DFT results

fluorite-type Sn2Pt
functional: r²SCAN
mean Bader charge on platinum atoms: -1.29 e
mean Bader charge on tin atoms: 0.64 e

Pd4In3Sn3 (P2/m)
functional: r²SCAN
volume: 20.5 A^3/atom

Co4ZrSc3 (P4/mmm)
functional: r²SCAN
n(Sc 3d) per atom summed over filled states: 2.0
E_F-referenced center of mass of the occupied Sc 3d partial DOS: -1.77 eV
n(Zr 4d) per atom summed over filled states: 3.3
E_F-referenced center of mass of the occupied Zr 4d partial DOS: -2.21 eV
n(Co 3d) per atom summed over filled states: 7.9
E_F-referenced center of mass of the occupied Co 3d partial DOS: -1.80 eV

C5H6ClNO5 (P-1)
functional: r²SCAN+rVV10
n(C 2p) per atom summed over filled states: 2.8
centre of gravity of the occupied C 2p states with respect to the top of the valence band: -5.20 eV
n(H 1s) per atom summed over filled states: 0.6
centre of gravity of the occupied H 1s states with respect to the top of the valence band: -6.67 eV
n(O 2p) per atom summed over filled states: 4.7
centre of gravity of the occupied O 2p states with respect to the top of the valence band: -3.67 eV

C2H4O2 (Pna21)
functional: r²SCAN+rVV10
ΔE(VB1–VB2): 0.00 eV

CoFeCm2O6 (P21/c)
functional: r²SCAN+U
formation energy: -2.58 eV atom⁻¹

CuScSi (P63mc)
functional: r²SCAN
formation energy: -0.70 eV atom⁻¹

CrInFeF6 (C2)
functional: r²SCAN+U
calculated bandgap: 2.39 eV

PtCo2Nb (Fm-3m)
functional: LDA
net magnetization: 0.15 μB per atom

Re2Ca5N6 (C2/c)
functional: HSE06 under pressure (with r²SCAN's cells and pressures)
dE_g/d ln V of the lowest direct gap (HSE06): 0.32 eV

Sr3BaF8 (Pm-3m)
functional: r²SCAN
average electron effective mass: 0.55 m₀

InK3Br4 (I4/mmm)
functional: HSE06
calculated maximum gap around the Fermi energy: 3.194 eV
calculated energy separation between the highest filled and lowest empty states: 3.194 eV

PtMgBa3O6 (11-20) (R-3c), 2 Ba termination above 2 O, from the bulk band edges
functional: r²SCAN
surface electron affinity: -0.21 eV

SnAuTi4N2 (P-6m2)
functional: r²SCAN
volume: 13.8 A^3/atom

Fe6ZrP4 (P-6m2)
functional: WC
electronic density of states near the Fermi level (within about 0.4 eV): 0.707 states/eV per atom

CrCu2S4 (P-42m)
functional: r²SCAN+rVV10 and r²SCAN
peak electromechanical coupling k² of the shear thickness mode: 1.2 %
highest e_31,f under substrate clamping: 0.20 C/m2
maximum energy harvesting figure of merit: 0.65 GPa

YPtGe2 (Immm)
functional: HSE06 + SOC
relaxation-time-normalized electrical conductivity of the undoped crystal parallel to the c axis at room temperature: 220 ×10¹⁸ per Ω m s
relaxation-time-normalized electrical conductivity of the undoped crystal parallel to the c axis at 600 K: 220 ×10¹⁸ per Ω m s
relaxation-time-normalized electrical conductivity of the undoped crystal parallel to the c axis at 900 K: 220 ×10¹⁸ per Ω m s

non-crystalline Se60S30As10
functional: r²SCAN with HSE06's shift
remark: a learned potential made the glass
n(1550 nm): 2.501

PdAg2Br5 (Cmcm)
functional: r²SCAN+rVV10
volume: 27.2 A^3/atom

Li3IO4 (Pmn21)
functional: r²SCAN
effective hole mass parallel to a: 2.5 m₀
hole effective mass along b: 7.7 m₀
effective hole mass along the crystallographic c axis: 16 m₀

Pt3Rh5 (P4/mmm)
functional: r²SCAN
remark: metallic, and in good metals electrons carry most of the heat
Pugh ratio (K/G): 2.11
P-wave velocity V_P: 5.25 km s⁻¹
transverse elastic wave velocity v_t: 2.83 km s⁻¹
v_m: 3.16 km s⁻¹
characteristic Debye temperature Θ: 388 K
κ_ph,min: 1.0 W/(m·K)

Ba3ZnNb2O9 (P-3m1), Zn vacancy
functional: HSE06
transition level (4+/3+) below E_c: 3.55 eV

Nb5Sr4BaO15 (P4/mmm)
functional: r²SCAN
unscreened Drude plasma frequency ħω_p: 4.73 eV
smallest principal Drude plasma energy ħω_p: 4.65 eV
lowest volume plasmon energy E_p: 2.21 eV
above-plasmon transparency window width: 0.57 eV
negative of the ratio of the real to the imaginary part of the permittivity at 633 nm: 4.8
solar energy absorption of an opaque layer: 35 %

Y5In2Bi (I4/mcm)
functional: r²SCAN
saturation magnetisation μ_0M_s: 0.11 T
spin polarization of the density of states at the Fermi level: 70 %

PdCuSr2O4 (P4/mmm)
functional: r²SCAN+U
largest magnetic moment from the spin density integrated over an atomic sphere: 0.59 μ_B

CaMo0.5Mn0.5O3 (Pnma), random substitutional alloy
functional: r²SCAN+U
volume: 11.6 A^3/atom

SnBiSe (R3m)
functional: r²SCAN+rVV10
maximum ρλ over the transport axes: 188 ×10⁻¹⁶ Ω m²

CaTc2O8 (P-3m1)
functional: r²SCAN+D3(BJ)
remark: doubtful; without LO-TO splitting
highest optical phonon frequency at Γ: 987 cm⁻¹

Cu2Hf (P6/mmm)
functional: HSEsol
volume: 14.7 A^3/atom

Sr2CaO3 (P-3m1), +1% biaxial strain in the (0001) plane
functional: GW (G0W0 from HSE06)
calculated bandgap: 5.70 eV

C24H30Co2N4O16 (P-1)
functional: r²SCAN+rVV10
nearest-neighbour bond length d(H–O): 0.98 Å
nearest-neighbour bond length d(H–C): 1.08 Å
nearest-neighbour bond length d(C–O): 1.24 Å
nearest-neighbour bond length d(N–C): 1.34 Å
minimum C–C interatomic distance: 1.38 Å
nearest-neighbour bond length d(Co–O): 2.05 Å

delafossite CuLaO2 (R-3m), C atom occupying an O lattice site (CO)
functional: r²SCAN with HSE06 band edges
emission bandwidth at room temperature for hole capture by a center of charge -1: 0.43 eV